r²SCAN gives orthorhombic Ti2Ba3O7 (space group Fmm2, no. 42) a unit-cell volume (Z = 4) of 691.2 Å³ and a volume per atom of 14.40 Å³. PET-MAD-S 1.6 (machine-learned potential) predicts that AuZn (space group R-3m) has a cell volume (hexagonal axes) of 96.43 Å³, a number of atoms in the cell of 6 and a volume per atom of 16.07 Å³. r²SCAN gives tetragonal GaAg2BTe4 (space group I-4, no. 82) a conventional cell volume of 439.4 Å³ and a number of formula units Z of 2. r2SCAN+rVV10 gives monoclinic C4H12N18O4Zn (space group P21/c, no. 14) a cell volume V of 700.4 Å³, a number of formula units Z of 2 and a volume per atom of 8.980 Å³. r2SCAN+rVV10 predicts that CsInNpBr6 (space group P312) has a volume of the unit cell (9 atoms) of 382.3 Å³. GGA-PBE gives chalcopyrite-type LiPN2 a volume of the unit cell of 152.0 Å³, a number of atoms in the cell of 16 and a volume per atom of 9.500 Å³. PET-MAD-S 1.6 (machine-learned potential) predicts that NbV2Ge (space group Ama2) has a unit cell volume of 234.0 Å³ and a number of atoms in the cell of 16. r²SCAN predicts that orthorhombic Pt2NiFe2 (space group Imm2, no. 44) has a unit cell volume of 132.9 Å³, a number of atoms in the cell of 10 and a volume per atom of 13.29 Å³. SevenNet-l3i5 (machine-learned potential) gives rock-salt KCl a conventional cell volume of 260.8 Å³, a number of formula units Z of 4 and a volume per atom of 32.60 Å³. r2SCAN+rVV10 gives triclinic YMg2O6P (space group P-1, no. 2) a cell volume V of 449.6 Å³ and a number of formula units Z of 4. r2SCAN+U gives orthorhombic GaFeNiO4 (space group Imma, no. 74) a conventional cell volume of 287.6 Å³ and a number of atoms in the cell of 28. SevenNet-l3i5 (machine-learned potential) predicts that orthorhombic TiSiO4 (space group Pmn21, no. 31) has a volume of the unit cell (Z = 2) of 112.2 Å³. SevenNet-l3i5 (machine-learned potential) gives TiNb2TaO8 (space group Pm) a unit cell volume of 142.8 Å³ and a number of formula units Z of 1. GGA-PBEsol predicts that rhombohedral CoCuS2 (space group R-3m, no. 166) has a unit cell volume (hexagonal axes, Z = 3) of 186.4 Å³. rev-vdW-DF2 gives CdSnTe2 (space group P4mm) a volume of the conventional unit cell (Z = 1) of 128.1 Å³. GGA-PBEsol predicts that InAl2P2Sb (space group Imm2) has a conventional cell volume of 293.8 Å³, a number of atoms in the cell of 12 and a volume per atom of 24.49 Å³. HSE predicts that monoclinic VZr2CN (space group C2, no. 5) has a unit cell volume of 260.2 Å³ and a number of formula units Z of 4. GGA-PBEsol predicts that orthorhombic MgCuTlSe2 (space group Cccm, no. 66) has a unit cell volume (20 atoms) of 455.0 Å³. GGA-PBE predicts that TiVO4 (space group I-4m2) has a unit cell volume (Z = 2) of 135.7 Å³. r²SCAN gives 1T-MnSe2 a volume of the conventional unit cell of 66.51 Å³ and a number of formula units Z of 1. r²SCAN gives La2YMg2 (space group R-3m) a conventional cell volume (hexagonal axes) of 469.5 Å³ and a number of formula units Z of 3. HSE predicts that triclinic Ag2MgGeTe4 (space group P1, no. 1) has a conventional cell volume of 513.0 Å³ and a number of formula units Z of 2. rev-vdW-DF2 predicts that Sn2PbSi (space group R3m) has a unit cell volume (hexagonal axes) of 399.7 Å³ and a number of atoms in the cell of 12. GGA-PBE predicts that tetragonal Zr2NTe (space group P4/mmm, no. 123) has a cell volume V (4 atoms) of 78.19 Å³.